According to r2SCAN with the coupling to phonons, Pd6HgTe2 (space group #107) has a Sommerfeld constant γ from r2SCAN of 16.59 mJ/(mol K²).